formula & symmetry & functional & lattice constant a [Å] & lattice constant b [Å] & lattice constant c [Å] \\
\hline
monoclinic Ni3Ag7Cu2Sn4 & Pm & DFT-PBEsol & 5.630 & 4.486 & 10.17 \\